DFT results

Within DFT-r2SCAN, monoclinic Y$_4$ZrTa$_3$As$_4$ (yttrium zirconium tantalum arsenide) (space group C2/m) is found to have a conventional cell volume of 500.5 Å³ and a number of atoms in the cell of 24. orthorhombic ordered TiSi$_{0.5}$Ge$_{1.5}$ (space group C222$_1$) was studied in MACE-MPA-0 (machine-learned potential), where its conventional cell volume (24 atoms) equals 372.9 Å³. tetragonal TaRh$_6$Sb (tantalum rhodium antimonide) (space group P4/mmm) was studied in DFT-r2SCAN, where its conventional cell volume equals 118.3 Å³ and its number of atoms in the cell equals 8. rhombohedral AsBa$_2$Br (space group R$\bar{3}$m) was studied in DFT-HSE06, where its conventional cell volume (hexagonal axes, Z = 3) equals 468.0 Å³ and its volume per atom equals 39.00 Å³.